First-principles data

## Tl2PuSbSe4 (P2/m, No. 10)
r²SCAN+rVV10 results
number of 6s electrons per thallium atom in filled states: 1.9
occupied Tl 6s band center relative to the valence band maximum: -4.84 eV
number of 6p electrons per thallium atom in filled states: 1.0
number of 6d electrons per plutonium atom in filled states: 2.0
number of 5f electrons per plutonium atom in filled states: 5.3
occupied Pu 5f band center relative to the valence band maximum: -0.57 eV

## Zr3TaIn2C2 (P3m1, No. 156)
HSE06 hybrid DFT results
minimum optical phonon frequency ω_min at the Γ point (imaginary modes negative): 61.08 cm-1